Task: estimate the optB86b-vdW result for monoclinic SnGe2SeTeS (space group Cm) (remark: doubtful: it includes the strain energy of another functional's geometry).
Answer: energy of mixing ΔE_mix (reference states: SnGe2SeTe2 and SnGe2SeS2, both in space group P3m1) 25.47 meV per atom